| Crystal | Space group | Case | measured | Functional | Remark | Result |
|---|---|---|---|---|---|---|
| AgAlCl5 | C2/c | at 300 K | - | r2SCAN+rVV10 | - | median mean free path of heat carriers 2.5 nm; median velocity of the phonons responsible for heat conduction 1.5 km/s; τ_median of heat-conducting phonons 1.7 ps |
| Gd2Ni2In | Cmmm, #65 | - | - | r2SCAN | - | calculated energy band gap 0.00 eV |
| Sc3ZrO | Cm, #8 | neutral zirconium vacancy (V_Zr) (12-fold site), 30 atoms per supercell | - | HSE06 | - | N(E) within ~0.4 eV of EF 0.711 states/eV per atom |
| PbCdMnCl6 | P-31c, #163 | - | - | r2SCAN+U+rVV10 | - | energy above the convex hull 23 meV atom⁻¹; mass density 4.15 g/cm3; E_form (SOC) -1.400 eV/atom |
| CrNi5 | P-62m, #189 | - | - | r2SCAN | - | colour parameter L* 84; colour parameter a* 3; CIELAB b* 4; CIELAB chroma 5 |
| cobalt phosphoselenide (CoPSe) | Pmn21, #31 | - | - | LDA | - | N(E) within ~0.2 eV of EF 0.107 states/eV per atom |
| V3CrFe2 | P4/mmm, #123 | - | - | r2SCAN | - | real part of the dielectric constant at a wavelength of 633 nm 8.5; imaginary part of the dielectric constant at a wavelength of 633 nm 24 |
| Al8As7Sb | R3, #146 | - | - | r2SCANh | - | strong optical absorption onset E_onset at 10 μm⁻¹ 2.357 eV; reflectance R at λ = 589 nm 39.33 %; index of refraction at 589 nm 4.359; extinction coefficient at 589 nm 0.142; index of refraction at 193 nm 1.307; extinction coefficient at 193 nm 2.733 |
| tetradymite-type Bi2Te2Se | - | shear strain of +1.8% between the [11-20] and [1-100] directions | - | rev-vdW-DF2 | - | lowest q = 0 optical phonon frequency ν_opt (minus sign if imaginary) 38.12 cm-1 |
| MnFe5 | Amm2, #38 | - | - | r2SCAN | - | Mn 3d projected DOS at the Fermi level (states/eV per Mn atom) 0.47; Fe 3d projected DOS at the Fermi level (states/eV per Fe atom) 0.62 |
| Li4CrNbW2O12 | P1, #1 | - | - | HSE06 | - | calculated energy band gap 3.34 eV |
| Nb2CrCo3 | R-3m, #166 | - | - | r2SCAN | - | largest sphere-integrated spin magnetisation 1.60 μ_B |
| Li2BaMg2Si2 | R-3m, #166 | mobile holes (h⁺) | - | r2SCAN with spin–orbit coupling | The undoped crystal's own electrons and holes change the coefficient by 10 μV/K or more up to 10²⁰ per cm³ at 300 K, up to 10²⁰ at 600 K and up to 10²⁰ at 900 K, and the second set's often at heavier doping and lower temperature too. Those values, of which some even have their sign reversed, hang on the overlap, and on giving electrons and holes the same relaxation time. r2SCAN can close a real gap. HSE06 gives these bands no gap | thermoelectric power at 300 K and a carrier density of 1e+18 cm⁻³ -19 uV/K; thermoelectric power at 300 K and a carrier density of 1e+19 cm⁻³ -15 uV/K; thermoelectric power at 300 K and a carrier density of 1e+20 cm⁻³ 29 uV/K; thermoelectric power at 300 K and a carrier density of 1e+21 cm⁻³ 23 uV/K |
| Ag2Au3Al2 | C2/m, #12 | - | - | r2SCAN | - | imaginary part of the interband dielectric function at 3 eV 8.7; imaginary part of the interband dielectric function at 5 eV 3.9 |
| BaO | P63mc | - | BaO (NaCl type, Fm-3m): smallest direct gap 3.98 eV (single crystal, 2 K, direct gap at X point) | vdW-DF3-opt1 | - | calculated Eg (direct) 2.415 eV |
| La2PtO4 | Cmce | - | - | r2SCAN | - | ion-clamped dielectric constant 6.71; ionic dielectric constant 10.9; refractive index 2.59; refractive index anisotropy (Δn) 0.609; optical reflectivity at photon energies below Eg 0.196; electronic polarizability volume 16.7 Å³ per formula unit |
| hexagonal AlN(0001)B with a hexagonal ZrB2(0001) overlayer, lattice match 2 | - | - | - | r2SCAN+rVV10 | - | shortest interatomic distance across the interface 2.48 Å; interface dipole Δ 1.21 eV |
| ScF3 | R-3c | - | - | r2SCAN with spin–orbit coupling | - | r2SCAN-calculated gap including spin-orbit effects 7.04 eV |
| Ge2Te3 | R-3m, #166 | - | - | r2SCAN+rVV10 | - | optical reflectivity R at 450 nm 55 %; optical reflectivity R at 550 nm 41 %; optical reflectivity R at 633 nm 43 %; optical reflectivity R at 650 nm 43 % |
| Ag6BiF12 | P-1 | - | - | r2SCAN | - | conduction-band density-of-states effective mass 7.3 m_0; electron effective density of states (Nc) at 300 K 4.9e+20 cm^-3; ΔE to next CB (same spin) 0.00 eV; density of states effective mass of holes 19 m_0; effective density of states in the valence band at 300 K 2.1e+21 cm^-3; E(VB) − E(VB−1) in the spin channel of the valence-band maximum 0.00 eV |
| MgBeH4 | I41/amd, #141 | - | - | r2SCAN | - | splitting of the top two valence bands 0.00 eV |
| La2Sn5 | Cmmm, #65 | (131) slab | - | r2SCAN | - | electron work function 3.66 eV |
| Ag2In | C2/c, #15 | - | - | r2SCAN | - | colour parameter L* 86; colour parameter a* 1; CIELAB b* 0.00; CIELAB chroma 1 |
| NaPTeO5 | P-1, #2 | (001) slab, terminated by O over Na, from the bulk band edges | - | HSE06 | - | surface ionization energy 7.69 eV |
| ZrPt2S2Te4 | P3m1 | at 1 GPa | - | r2SCAN+rVV10 | - | calculated energy band gap 0.00 eV |
| Mg6RhAg | I4/mmm, #139 | - | - | r2SCAN | - | ΔHf -0.21 eV/atom |
| Sc2Rh4ZnAl | P4/mmm, #123 | - | - | r2SCAN | - | unscreened free-carrier plasma energy ħω_p 4.56 eV; lowest plasmon energy 13.58 eV; LSPR quality factor −ε′/ε″ (λ = 633 nm) 0.40; solar absorptance αs (opaque) 43 %; luminous transmittance T_lum for a 10 nm thin film 38 %; spectral extent of optical hyperbolicity 0.00 eV |
| Li3IrO4 | Cmmm, #65 | - | - | r2SCAN | not the ground state | average volume per atom 9.0 Å3/atom |
| MgAg2In | P63/mmc | - | - | r2SCAN | - | silver 4d occupation number per atom 9.8; EF-referenced center of mass of the occupied Ag 4d partial DOS -5.48 eV; indium 5s occupation number per atom 1.5; EF-referenced center of mass of the occupied In 5s partial DOS -5.89 eV; indium 5p occupation number per atom 3.0; EF-referenced center of mass of the occupied In 5p partial DOS -2.76 eV |
| C9H27Si3Sn | R32, #155 | - | - | r2SCAN with spin–orbit coupling | - | hole-band spin splitting 0.00 meV; spin splitting of the conduction band 0.00 meV |
| TlMgAlCl6 | P312, #149 | - | - | r2SCAN+rVV10 | - | splitting of the top two valence bands 0.61 eV |
| Cu(111)/Ta2O5(100) | - | - | - | r2SCAN+rVV10 | this method failed a lab check: a work of adhesion's change between two substrates | W_sep 0.830 J m⁻²; interfacial work of adhesion (bounded above by 2γ of the metal) 0.830 J m⁻²; θc 124 deg |